First-principles data

formula & space group & functional & result \\
\hline
Ir6Mn6Nb & Cmcm & r2SCAN & unit cell volume (52 atoms) 746.7 Å³; volume per atom 14.36 Å³ \\
La3B2N4 & Immm & r2SCAN & unit cell volume (Z = 2) 256.5 Å³ \\
RbNpO11N3 & R-3c & r2SCAN+U & unit cell volume (hexagonal axes, Z = 6) 1435 Å³ \\
GaAgTe2 & P-4m2 & PBEsol & unit cell volume (4 atoms) 119.6 Å³; volume per atom 29.91 Å³ \\
Al3As2Sb & P3m1 & PBE & unit cell volume (6 atoms) 156.2 Å³; volume per atom 26.04 Å³ \\
Cr4Mo3 & I4/mmm & r2SCAN & unit cell volume 185.9 Å³; number of formula units Z 2 \\
Ca3Sn & Pm-3m & r2SCAN & unit cell volume (Z = 1) 124.8 Å³ \\
Pb2SSe & R-3m & PET-MAD-S 1.6 (machine-learned potential) & unit cell volume (hexagonal axes) 337.5 Å³; number of formula units Z 3; volume per atom 28.13 Å³ \\
LaSiB & P-6m2 & r2SCAN & unit cell volume 52.23 Å³; number of atoms in the cell 3 \\
InSnSb2 & R-3m & OFR2 & unit cell volume (hexagonal axes, 12 atoms) 333.4 Å³ \\
CdPbSSe & P63mc & r2SCAN & unit cell volume 230.8 Å³; number of atoms in the cell 8 \\
Zr2Hf2CN3 & R-3m & PBEsol & unit cell volume (hexagonal axes) 284.6 Å³; number of atoms in the cell 24; volume per atom 11.86 Å³ \\
TiCaOF4 & P21/c & r2SCAN & unit cell volume 395.9 Å³; number of atoms in the cell 28; volume per atom 14.14 Å³ \\
LuSi & Pnma & r2SCAN & unit cell volume 158.6 Å³; number of formula units Z 4 \\
MnGa2 & P4/mmm & PET-OMat-S (machine-learned potential) & unit cell volume 48.37 Å³; number of formula units Z 1; volume per atom 16.12 Å³ \\
Rh8V & I4/mmm & GFN1-xTB (tight binding) & unit cell volume 241.8 Å³; number of atoms in the cell 18 \\
Nb2HfC3 & P-3m1 & MACE-MPA-0 (machine-learned potential) & unit cell volume 162.1 Å³; number of formula units Z 2 \\
Sb & Fm-3m & PET-OMat-S (machine-learned potential) & unit cell volume 109.6 Å³; number of atoms in the cell 4 \\
Al6Ru & Cmcm & r2SCAN & unit cell volume 433.2 Å³; number of formula units Z 4 \\
InF3 & R-3c & PET-OMat-S (machine-learned potential) & unit cell volume (hexagonal axes, 24 atoms) 388.3 Å³; volume per atom 16.18 Å³ \\
SiC & Cmmm & BEEF-vdW & unit cell volume (8 atoms) 117.7 Å³; volume per atom 14.71 Å³ \\
SnSiO4 & I-4m2 & LDA & unit cell volume 132.1 Å³; number of formula units Z 2 \\
GaLiGe2Se6 & Cc & HSEsol & unit cell volume (40 atoms) 1042 Å³; volume per atom 26.06 Å³ \\
MoWTe4 & P-6m2 & rVV10 & unit cell volume (6 atoms) 160.3 Å³ \\
Li2HgSiSe4 & I-42m & r2SCAN & unit cell volume 383.7 Å³; number of formula units Z 2; volume per atom 23.98 Å³ \\
Mo3NbS8 & Imm2 & rVV10 & unit cell volume (24 atoms) 452.3 Å³ \\
Zn7Au2Pd & P3m1 & r2SCAN & unit cell volume (Z = 1) 160.7 Å³; volume per atom 16.07 Å³ \\
VFeNiO5 & C2/c & r2SCAN & unit cell volume 378.6 Å³; number of atoms in the cell 32 \\
B2 MnNi & Pm-3m & PBEsol & unit cell volume (Z = 1) 23.75 Å³; volume per atom 11.87 Å³ \\
PtCu3 & C2/m & PBEsol & unit cell volume (8 atoms) 98.89 Å³; volume per atom 12.36 Å³ \\
Al2Si2O7 & P-31m & HSE06 & unit cell volume (Z = 1) 122.5 Å³ \\
AuTi4SiN2 & P-6m2 & HSE12s+SOC & unit cell volume (Z = 1) 100.3 Å³; volume per atom 12.54 Å³ \\